Calculated properties

Compound & Symmetry & Functional & Remark & Result \\
\hline
CrW4 & I4/m & r2SCAN meta-GGA & - & ΔE_hull 104 meV per atom; cohesive energy of the solid 6.97 eV/atom; DOS at the Fermi level 0.46 per eV per atom; unrenormalized Sommerfeld coefficient γ_0 5.35 mJ/(mol K²); ρ 17.33 g/cm³; formation energy E_f calculated with spin–orbit coupling (SOC) 0.111 eV/atom \\
AuNdSb & P63/mmc & r2SCAN meta-GGA & 4f levels left out & ΔE_hull 2 meV per atom; DOS at the Fermi level 0.05 per eV per atom; unrenormalized Sommerfeld coefficient γ_0 0.33 mJ/(mol K²); ρ 9.89 g/cm³; formation energy E_f calculated with spin–orbit coupling (SOC) -1.048 eV/atom \\